DFT results

B2 ZrRu [Pm-3m]; AM05; magnetic moment per formula unit: 0.00 μB
monoclinic Rh48W23V [Pm]; r2SCAN; total magnetic moment: 0.00 μB per formula unit
tetragonal TaCs2At6 [I4/mmm]; r2SCAN+rVV10; total spin moment per formula unit: 0.00 μB
tetragonal SnZnMn [P4/nmm]; HISS (remark: not the ground state); magnetic moment per formula unit: 3.98 μB
tetragonal MnTiPb2O6 [P4/mmm]; TPSS (remark: another spin order may be lower); magnetic moment: 3.01 μB per formula unit
orthorhombic SiS [Pnma]; r2SCAN+rVV10; net moment per formula unit: 0.00 μB
monoclinic MnSSe [P2/m]; HSE06 (remark: another spin order may be lower); magnetic moment: 3.00 μB/formula unit
tetragonal Tl3Na2Te3 [I-42m]; r2SCAN; net magnetic moment: 0.00 μB/formula unit
rhombohedral MnCdSSe [R3m]; PBEsol; total magnetic moment per formula unit: 0.00 μ_B
monoclinic SnHgCu2TeS3 [Cm]; r2SCAN; magnetic moment: 0.00 μB per formula unit
tetragonal Eu4Sb2O [I4/mmm]; r2SCAN; total spin moment per formula unit: 28.00 μB
monoclinic AlGaSmLaO6 [Pc]; r2SCAN (remark: 4f moments left out); total spin moment per formula unit: 0.00 μB